First-principles data

r2SCAN run on Ca2BiVO6 in Cmc2_1, No. 36 finished: unit cell volume = 587.6 Å³, number of formula units Z = 4
r2SCAN run on WGeSi in I4mm, No. 107 finished: unit cell volume (6 atoms) = 85.35 Å³
r2SCAN run on Ca4AsSeSCl in I-4m2, No. 119 finished: unit cell volume = 403.2 Å³, number of formula units Z = 2, volume per atom = 25.20 Å³
PBEsol run on Pt2Co3NiCu2Ru8 in I4mm finished: unit cell volume = 403.4 Å³, number of atoms in the cell = 32
PBEsol run on La2AgSb3O11 in Pn-3, No. 201 finished: unit cell volume (68 atoms) = 881.3 Å³, volume per atom = 12.96 Å³
r²SCAN+SOC run on Ta3Pb in P4/mmm, No. 123 finished: unit cell volume = 76.67 Å³, number of formula units Z = 1
PET-OMat-S (machine-learned potential) run on Ba3PBi in P-6m2, No. 187 finished: unit cell volume = 251.6 Å³, number of formula units Z = 1
HSE06 run on BaCuScTe3 in Cmcm, No. 63 finished: unit cell volume = 707.8 Å³, number of atoms in the cell = 24, volume per atom = 29.49 Å³
LDA run on CoNiSi in F-43m, No. 216 (remark: doubtful) finished: unit cell volume (Z = 4) = 143.7 Å³
r²SCAN+SOC run on Ga4NP2Bi in R3m, No. 160 finished: unit cell volume (hexagonal axes, Z = 3) = 490.5 Å³
LDA run on Mg3S2Se in P3m1 finished: unit cell volume = 137.6 Å³, number of atoms in the cell = 6
PBEsol run on cubic Rb2KInF6 finished: unit cell volume = 756.4 Å³, number of formula units Z = 4